crystal; space group; system; method; mean width of the phonons, as a share of their frequency, at 300 K by the Boltzmann equation in r2SCAN+U [%]; share of the lattice thermal conductivity that is tunnelling between modes at 300 K by the Boltzmann equation in r2SCAN+U [%]
rhombohedral FeCrO₃; R3c; temperature: 300; Boltzmann equation in r2SCAN+U; 1.05; 1.42
monoclinic Cu₂NiSnO₄; P2/m; temperature: 300; Boltzmann equation in r2SCAN+U; 1.31; 0.87